Simulation summary

* HgZn7Se4S4 (space group Pm, monoclinic): GGA-PBE unit cell volume 362.6 Å³, number of formula units Z 1, volume per atom 22.66 Å³